{"formula": "Au (001) in contact with calcite-structured MgCO3 (10−14)", "xc": "r2SCAN+rVV10 with HSE06 band edges", "n-type Schottky barrier height [eV]": 3.30}
{"formula": "ScGa2/N-terminated diamond (100) interface", "xc": "r2SCAN with HSE06 band edges", "remark": "this method failed its lab check", "n-type Schottky barrier height [eV]": 3.37, "p-type Schottky barrier height [eV]": 1.93}
{"formula": "Pnma PdSi(101) on Fm-3m CaO(100)", "xc": "r2SCAN+rVV10 with HSE06 band edges", "remark": "this method failed a lab check: a barrier's change between two metals on one substrate", "n-type Schottky barrier height [eV]": 2.62, "p-type Schottky barrier height [eV]": 2.69}
{"formula": "NiSi/BAs (001) interface", "xc": "r2SCAN with HSE06 band edges", "remark": "this method failed a lab check: a barrier's change between two contacts on one III–V crystal; this method failed a lab check: a barrier's change between two nitrides or other such compounds on Si or Ge", "n-type Schottky barrier height [eV]": 1.33, "p-type Schottky barrier height [eV]": 0.429}
{"formula": "Al in place of Si at the interface of PdSi(001) on Si(111)", "case": "1.3×10¹⁴ per cm²", "xc": "HSE06", "remark": "an idealized interface; the same calculation in r2SCAN failed its lab check", "Schottky barrier height for electrons [eV]": 0.75, "Φ_Bp [eV]": 0.40}
{"formula": "Sb (0001)/single-layer α-In2Se3 (tetrahedral In down) contact", "xc": "r2SCAN+rVV10 with HSE06 band edges", "remark": "this method failed a lab check: a barrier's change between two contacts, against spectra", "n-type Schottky barrier height [eV]": 0.205, "p-type Schottky barrier height [eV]": 1.332}
{"formula": "Y5Si3/CdSe (10-10) interface", "xc": "r2SCAN with HSE06 band edges", "remark": "this method failed its lab check", "n-type Schottky barrier height [eV]": -0.30, "p-type Schottky barrier height [eV]": 1.72}
{"formula": "TiSi2 (111) (Fddd) on a BaZnF4 (110) substrate", "xc": "r2SCAN+rVV10 with HSE06 band edges", "remark": "this method failed a lab check: a barrier's change between two metals on one substrate", "n-type Schottky barrier height [eV]": 3.05, "p-type Schottky barrier height [eV]": 4.12}
{"formula": "Pd (111)/single-layer MoSi2N4 contact", "xc": "r2SCAN+rVV10 with HSE06 band edges", "remark": "this method failed a lab check: a barrier's change between two contacts, against spectra", "n-type Schottky barrier height [eV]": 0.711, "p-type Schottky barrier height [eV]": 1.67}
{"formula": "Fm-3m Al(100) on Fd-3m Si(100), fit 4", "xc": "r2SCAN+rVV10 with HSE06 band edges", "remark": "this method failed a lab check: a barrier's change between two metals on one substrate", "n-type Schottky barrier height [eV]": 0.506, "p-type Schottky barrier height [eV]": 0.609, "measured": "Al on Si: Schottky barrier for electrons 0.72 eV (typical value, n-type), Schottky barrier for holes 0.58 eV (p-type, typical value)"}
{"formula": "MgAu (110) on an AlInP2 (112) [zincblende (110)] substrate", "xc": "r2SCAN+rVV10 with HSE06 band edges", "remark": "this method failed a lab check: a barrier's change between two metals on one substrate", "n-type Schottky barrier height [eV]": 0.95, "p-type Schottky barrier height [eV]": 1.24}
{"formula": "ZrRu (100) on a hexagonal GaN (10-10) substrate", "xc": "r2SCAN+rVV10 with HSE06 band edges", "remark": "this method failed a lab check: a barrier's change between two metals on one substrate", "n-type Schottky barrier height [eV]": 1.14, "p-type Schottky barrier height [eV]": 2.06}
{"formula": "Co substituting for Ni at the NiSi2(110)/Si(110) interface", "case": "incorporated dose: 1.59x10^14 at/cm2", "xc": "HSE06", "remark": "an idealized interface; the same calculation in r2SCAN failed its lab check", "Schottky barrier height for electrons [eV]": 0.45, "Φ_Bp [eV]": 0.70}
{"formula": "NiS (11-20) on a Na2Te (110) substrate", "xc": "r2SCAN+rVV10 with HSE06 band edges", "remark": "this method failed a lab check: a barrier's change between two metals on one substrate", "n-type Schottky barrier height [eV]": 1.76, "p-type Schottky barrier height [eV]": 0.964}
{"formula": "I41md TaP(001) on P21/c Ba3As14(010)", "xc": "r2SCAN+rVV10 with HSE06 band edges", "remark": "this method failed a lab check: a barrier's change between two metals on one substrate", "n-type Schottky barrier height [eV]": 1.28, "p-type Schottky barrier height [eV]": 0.48}
{"formula": "Ru2Si/Si (110) interface, with segregated In", "xc": "r2SCAN with HSE06 band edges", "remark": "this method failed a lab check: a barrier's change on adding atoms", "n-type Schottky barrier height [eV]": 0.586, "p-type Schottky barrier height [eV]": 0.533}
{"formula": "LuMg (111) on a Ba5Nb4O15 (0001) substrate", "xc": "r2SCAN+rVV10 with HSE06 band edges", "remark": "this method failed a lab check: a barrier's change between two metals on one substrate", "n-type Schottky barrier height [eV]": 0.55, "p-type Schottky barrier height [eV]": 3.55}
{"formula": "Ag (110) on a CaCrO4 (101) substrate, coincidence cell 4", "xc": "r2SCAN+rVV10 with HSE06 band edges", "remark": "this method failed a lab check: a barrier's change between two metals on one substrate", "n-type Schottky barrier height [eV]": 0.297, "p-type Schottky barrier height [eV]": 3.26}
{"formula": "amorphous Si0.7Ga0.3O1.85 on GaN", "xc": "r2SCAN with hybrid band edges", "remark": "a learned potential made the glass; this method failed a lab check: barrier for electrons", "conduction band offset (Si0.7Ga0.3O1.85 minus GaN) [eV]": 2.946}
{"formula": "Mo2C (010) on a SrSb2O6 (11-20) substrate, coincidence cell 2", "xc": "r2SCAN+rVV10 with HSE06 band edges", "remark": "this method failed a lab check: a barrier's change between two metals on one substrate", "n-type Schottky barrier height [eV]": 0.532, "p-type Schottky barrier height [eV]": 4.32}
{"formula": "Ti2InN (0001) on a Si3Ge (112) [diamond structure (110)] substrate", "xc": "r2SCAN+rVV10 with HSE06 band edges", "remark": "this method failed a lab check: a barrier's change between two metals on one substrate", "n-type Schottky barrier height [eV]": 0.208, "p-type Schottky barrier height [eV]": 0.617}
{"formula": "Pr (0001) on a BAs (110) substrate", "xc": "r2SCAN+rVV10 with HSE06 band edges", "remark": "this method failed a lab check: a barrier's change between two metals on one substrate; 4f levels left out", "n-type Schottky barrier height [eV]": 1.40, "p-type Schottky barrier height [eV]": 0.351}
{"formula": "Hf2Si on Si(001), with segregated Ga", "xc": "r2SCAN with HSE06 band edges", "remark": "this method failed its lab check", "n-type Schottky barrier height [eV]": 0.37, "p-type Schottky barrier height [eV]": 0.75}
{"formula": "Ta (110) in contact with BaO-terminated cubic perovskite-structured BaZrO3 (001)", "xc": "r2SCAN+rVV10 with HSE06 band edges", "n-type Schottky barrier height [eV]": 0.49}